DFT results

We ran PET-OMat-S (machine-learned potential) on trigonal Pd2Co2SeSTe2 (P3m1, no. 156) and found that its cell volume V is 142.7 Å³, its number of atoms in the cell is 8 and its volume per atom is 17.84 Å³. We ran rev-vdW-DF2 on SnReS2Se2 (P3m1) and found that its cell volume V (Z = 1) is 130.9 Å³ and its volume per atom is 21.82 Å³. We ran r²SCAN on orthorhombic LaMgRhIn3 (Pmma, no. 51) and found that its cell volume is 274.1 Å³, its number of formula units Z is 2 and its volume per atom is 22.84 Å³. We ran PBE on orthorhombic DyFe10Si2 (Immm, no. 71) and found that its volume of the unit cell is 327.3 Å³, its number of formula units Z is 2 and its volume per atom is 12.59 Å³. We ran PET-OMat-S+D3(BJ) (machine-learned potential) on trigonal Ba2SCl2 (P-3m1, no. 164) and found that its cell volume V is 162.4 Å³ and its number of formula units Z is 1. We ran r²SCAN on tetragonal Zr2MoAu (P4/mmm, no. 123) and found that its cell volume (4 atoms) is 76.76 Å³. When Tl2CdSnSe4 (I-42m) is calculated with r²SCAN+D4, the volume of the unit cell is 466.2 Å³ and the number of formula units Z is 2. When RbMnSO4 (P21/c) is calculated with PBE+U, the unit cell volume is 516.6 Å³ and the number of atoms in the cell is 28. When orthorhombic ZrTiO4 (zirconium titanate) (Pmc21, no. 26) is calculated with rigid-ion Morse (force field), the volume of the unit cell is 227.7 Å³ and the number of atoms in the cell is 12. We ran PET-MAD-S 1.6 (machine-learned potential) on 33R-SiC (R3m) and found that its volume of the unit cell (hexagonal axes, Z = 33) is 683.3 Å³. We ran r²SCAN on TiRh2Cu (Pmmn) and found that its cell volume is 108.4 Å³, its number of atoms in the cell is 8 and its volume per atom is 13.55 Å³. We ran PBE on trigonal SnSi5C6 (P3m1, no. 156) and found that its unit cell volume (Z = 1) is 137.0 Å³ and its volume per atom is 11.42 Å³. When rhombohedral LiCuCl2 (R-3m, no. 166) is calculated with SevenNet-0 (machine-learned potential), the volume of the conventional unit cell (hexagonal axes, Z = 3) is 200.5 Å³. When MgTiO2 (R3m) is calculated with r²SCANh, the unit cell volume (hexagonal axes, 12 atoms) is 111.8 Å³. We ran PBEsol on trigonal Cu2GaInO4 (P-3m1, no. 164) and found that its cell volume V is 98.41 Å³ and its number of formula units Z is 1. When TiWTe8 (P422) is calculated with PBEsol, the unit cell volume is 280.0 Å³ and the number of formula units Z is 1.